At the r2SCAN meta-GGA level, Tl2MnSe4 (I-4) shows a unit cell volume (Z = 2) of 409.5 Å³.
According to DFT-LDA, Zr2Sn2S5Se3 (Pm) has a conventional cell volume of 271.0 Å³ and a number of atoms in the cell of 12.
According to r2SCAN meta-GGA, KSc2Cl6 (P-31m) has a volume of the conventional unit cell (9 atoms) of 257.7 Å³ and a volume per atom of 28.63 Å³.
At the r2SCAN meta-GGA level, TlAgCdS2 (P2/c) shows a volume of the unit cell of 261.6 Å³, a number of formula units Z of 2 and a volume per atom of 26.16 Å³.
According to r2SCAN meta-GGA, La4CuGa12 (Im-3m) has a conventional cell volume of 706.5 Å³ and a number of atoms in the cell of 34.
At the r2SCAN meta-GGA level, B2 LiMg shows a volume of the conventional unit cell of 40.34 Å³ and a number of atoms in the cell of 2.
According to GGA-PBE, Ga2TeS (R-3m) has a volume of the conventional unit cell (hexagonal axes) of 265.4 Å³ and a number of formula units Z of 3.
At the r2SCAN+rVV10 level, Cs4Ru2OCl10 (Pbca) shows a cell volume (Z = 4) of 1979 Å³.
At the r2SCAN meta-GGA level, AlBN2 (P-4m2) shows a conventional cell volume (Z = 2) of 64.17 Å³.
According to rVV10, 1T-palladium diselenide has a unit-cell volume (Z = 1) of 63.13 Å³ and a volume per atom of 21.04 Å³.
According to optB88-vdW, TiSi3O8 (C2/m) has a conventional cell volume (Z = 2) of 207.2 Å³.
At the HSE06 hybrid DFT level, Ge5C (I-4m2) shows a cell volume of 225.9 Å³ and a number of formula units Z of 2.
According to GGA-PBE, NaBaTiBiO6 (F-43m) has a volume of the conventional unit cell of 550.6 Å³, a number of atoms in the cell of 40 and a volume per atom of 13.77 Å³.
At the GGA-PBEsol level, B2Al8P2Sb7As (Pm) shows a volume of the unit cell of 489.9 Å³ and a number of atoms in the cell of 20.
According to GGA-PBEsol, hcp lithium metal has a volume of the conventional unit cell of 40.13 Å³, a number of atoms in the cell of 2 and a volume per atom of 20.07 Å³.
At the GGA-PBE level, FeSi (Fm-3m) (remark: not the ground state) shows a unit cell volume (8 atoms) of 106.1 Å³.
At the mBEEF level, InGa3As4 (Amm2) shows a cell volume (16 atoms) of 387.6 Å³.
At the r2SCAN meta-GGA level, LaMnAs2 (I4/mmm) shows a conventional cell volume (16 atoms) of 356.6 Å³ and a volume per atom of 22.29 Å³.
According to optB86b-vdW, BGSe (BaGa4Se7) (Pc) has a volume of the conventional unit cell of 635.3 Å³ and a number of formula units Z of 2.
At the r2SCAN+rVV10 level, LiZrPtGa (F-43m) shows a unit cell volume of 248.9 Å³ and a number of atoms in the cell of 16.
At the r2SCAN+rVV10 level, SmBrClF (R3m) shows a volume of the conventional unit cell (hexagonal axes) of 281.4 Å³, a number of formula units Z of 3 and a volume per atom of 23.45 Å³.
According to r2SCAN meta-GGA, CsLiBr2 (Immm) has a unit cell volume (16 atoms) of 553.2 Å³ and a volume per atom of 34.57 Å³.
At the r2SCAN meta-GGA level, TiIn7 (Amm2) shows a unit cell volume of 397.9 Å³ and a number of formula units Z of 2.
At the GGA-PBE level, Ga4As3Sb (Cm) shows a cell volume V of 408.7 Å³, a number of atoms in the cell of 16 and a volume per atom of 25.54 Å³.